Within SevenNet-l3i5+D3(BJ) (machine-learned potential), ordered Hf0.75Zr0.25S2 (Pmm2) is found to have a cell volume V of 242.0 Å³, a number of atoms in the cell of 12 and a volume per atom of 20.16 Å³.
ScCo4Si (P-6m2) was studied in PBE, where its cell volume V equals 77.83 Å³ and its number of atoms in the cell equals 6.